DFT results

| Compound | Symmetry | Case | Theory | Remark | Result |
|---|---|---|---|---|---|
| trigonal U2N2Se(10-10) slab | P-3m1, No. 164 | terminated by a half layer of Se over UN | DFT-r2SCAN | - | m_loc of the uppermost U sites 1.52 Bohr magnetons |
| Fe5Pt4Ni | Pmmm | - | DFT-PBEsol | - | magnetization M 1.61 μB/atom |
| Sn5Te4 | P4/nmm | - | r²SCAN+rVV10 | - | formation energy from the elements -0.23 eV per atom |
| trigonal Sr3Al3Si2SbO14 | P321, No. 150 | (0001) biaxial strain, ε = +1.5% | DFT-r2SCAN | - | volume 13.0 Å³/atom |
| baddeleyite-type hafnia | - | S at the O position complexed with Ti at the Hf position | DFT-HSE06 | S_O–Ti_Hf(+6) may not be converged; the host may rearrange around S_O–Ti_Hf(+6); S_O(+8) may not be converged | association energy (Fermi level at the host's own trapped hole's level, energy released on pairing) 0.32 eV |
| monoclinic Ag2ZnIn2S5 | Cm, No. 8 | - | r²SCAN + SOC | The undoped crystal's own electrons and holes change the coefficient by 10 μV/K or more up to 10¹⁸ per cm³ at 600 K and up to 10¹⁹ at 900 K, and the second set's often at heavier doping and lower temperature too. Those values, of which some even have their sign reversed, hang on the gap, and on giving electrons and holes the same relaxation time. r2SCAN usually makes a gap too narrow. HSE06 gives these bands a gap of 1.25 eV | electrical conductivity per relaxation time σ/τ of the undoped material at 600 K 0.015 ×10¹⁸ per Ω m s; electrical conductivity per relaxation time σ/τ of the undoped material at 900 K 0.16 ×10¹⁸ per Ω m s |
| Sc2CrF8 | C2/m | - | r²SCAN+U | - | Cr–F nearest-neighbor distance 1.93 Å; Sc–F nearest-neighbor distance 1.98 Å |
| cubic Ti4ON3 | Pm-3m, No. 221 | dilute Sb impurity | DFT-r2SCAN | it replaces Ti; with a chemical potential of -1.0 eV for the replaced atom | heat of solution with respect to the pure elemental solute 7.22 eV |